DFT results

- trigonal W3Nb6Sr2Na2Te3O36 (P-3m1): r2SCAN meta-GGA magnetic moment 0.00 μB per formula unit
- Cs2AgSbBr6 double perovskite (Fm-3m): r2SCAN+rVV10 magnetic moment 0.00 μB per formula unit
- VReBr6 (Pnnm): r2SCAN+U+rVV10 magnetic moment 0.00 μB per formula unit
- tetragonal SnCo6Hf (P4/mmm): vdW-DF2 (remark: another spin order may be lower) magnetic moment 5.48 μB per formula unit